Computed values

full matrix elements in PBEsol, on HSE06's bands run on cubic ordered Mg₀.₂₅Cd₀.₇₅S (P4̄3m) finished: mobility of electrons from a full-matrix-element calculation = 290 cm²/Vs, hole mobility μ_h (full matrix elements) = 22 cm²/Vs